Ge3Hf3N8 (P-6) was studied in PET-OMat-S (machine-learned potential), where its volume of the unit cell equals 208.9 Å³ and its number of formula units Z equals 1. Within r²SCAN, Mn7C3 (Pnma) is found to have a volume of the unit cell of 409.2 Å³ and a number of atoms in the cell of 40. TlFrSb (C2/m) was studied in r²SCAN+rVV10, where its volume of the unit cell equals 520.1 Å³, its number of formula units Z equals 4 and its volume per atom equals 43.34 Å³. NiAgAl2 (Fm-3m) was studied in SCAN, where its volume of the unit cell (16 atoms) equals 216.6 Å³. Ca2SeH2 (P-3m1) was studied in GGA-PBEsol, where its volume of the unit cell (Z = 1) equals 90.02 Å³ and its volume per atom equals 18.00 Å³. VGa2O4 (Imma) was studied in r²SCAN+U, where its volume of the unit cell equals 292.3 Å³, its number of formula units Z equals 4 and its volume per atom equals 10.44 Å³. Ni4Mg3O8 (R-3m) was studied in r²SCAN, where its volume of the unit cell (hexagonal axes) equals 429.3 Å³ and its number of atoms in the cell equals 45. Within MACE-MPA-0 (machine-learned potential), V3Ga3N8 (P-6) is found to have a volume of the unit cell of 186.8 Å³, a number of formula units Z of 1 and a volume per atom of 13.34 Å³. Y5LaP6 (C2/m) was studied in r²SCAN, where its volume of the unit cell equals 570.7 Å³ and its number of formula units Z equals 2. Within TPSSh, Li3SbSe4 (I-42m) is found to have a volume of the unit cell (16 atoms) of 403.5 Å³ and a volume per atom of 25.22 Å³. TaSbO5 (Cmcm) was studied in PET-MAD-S 1.6 (machine-learned potential), where its volume of the unit cell (28 atoms) equals 506.9 Å³. Within r²SCAN+rVV10, ZnRbCl3 (Cmc21) is found to have a volume of the unit cell (Z = 4) of 547.8 Å³. TlKO (C2/m) was studied in r²SCAN, where its volume of the unit cell (Z = 4) equals 281.4 Å³. Within GFN1-xTB (tight binding), In4P2AsSb (P3m1) is found to have a volume of the unit cell of 229.2 Å³, a number of formula units Z of 1 and a volume per atom of 28.65 Å³. Within r²SCAN+rVV10, ordered Ga0.25Al0.75Sb (I-42m) is found to have a volume of the unit cell of 464.2 Å³ and a number of atoms in the cell of 16. Within r²SCAN, BaLi2F4 (I-42d) is found to have a volume of the unit cell (Z = 4) of 397.6 Å³. Within LAK, ordered Sn0.5Si0.5O2 (Pnc2) (remark: doubtful: it relaxed to a cell whose proportions differ from the given one's by over 8%) is found to have a volume of the unit cell (12 atoms) of 124.9 Å³ and a volume per atom of 10.40 Å³. Within r²SCAN+rVV10, B2O3 (P3121) is found to have a volume of the unit cell of 837.0 Å³ and a number of formula units Z of 9. SnZnNi2Y4 (I4/mcm) was studied in r²SCAN, where its volume of the unit cell (Z = 4) equals 754.2 Å³. Zr3SiGe2N8 (C2) was studied in PET-OMat-S+D3(BJ) (machine-learned potential), where its volume of the unit cell (Z = 2) equals 348.1 Å³. Cd2Zn3SSe4 (R3m) was studied in GGA-PBEsol, where its volume of the unit cell (hexagonal axes) equals 717.0 Å³, its number of formula units Z equals 3 and its volume per atom equals 23.90 Å³. Within r²SCAN+D3(BJ), In2AuBaGe (I4mm) is found to have a volume of the unit cell (10 atoms) of 254.7 Å³ and a volume per atom of 25.47 Å³. TaCsB2O6 (Pmn21) was studied in GGA-PBE, where its volume of the unit cell equals 301.2 Å³, its number of formula units Z equals 2 and its volume per atom equals 15.06 Å³. Within MACE-MPA-0 (machine-learned potential), VZr6Sb2 (P-62m) is found to have a volume of the unit cell of 195.8 Å³ and a number of formula units Z of 1. Within PET-MAD-S 1.6 (machine-learned potential), W5Mo (P4/mmm) is found to have a volume of the unit cell of 95.50 Å³ and a number of formula units Z of 1. TaSi2CGe2 (P3m1) was studied in GGA-PBE, where its volume of the unit cell (12 atoms) equals 216.0 Å³. Cu2O (P43212) was studied in r²SCAN+D3(BJ)-ATM, where its volume of the unit cell (12 atoms) equals 150.1 Å³. ZrSrO2Se (P4/mmm) was studied in GGA-PBE, where its volume of the unit cell equals 97.16 Å³ and its number of formula units Z equals 1. Fe8CuNi3 (P-3m1) was studied in GGA-PBEsol, where its volume of the unit cell (12 atoms) equals 133.7 Å³. Within PET-OMAD-S (machine-learned potential), IrPd5Mo2 (Amm2) is found to have a volume of the unit cell of 232.1 Å³ and a number of atoms in the cell of 16. NiIn3 (P42/mnm) was studied in GGA-PBEsol, where its volume of the unit cell (16 atoms) equals 330.7 Å³. SiS2 (P42/nmc) was studied in r²SCAN, where its volume of the unit cell (Z = 2) equals 131.6 Å³ and its volume per atom equals 21.94 Å³.